DFT results

When monoclinic MnMo2V6 (C2/m) is calculated with PBEsol, the cell volume (Z = 2) is 235.5 Å³.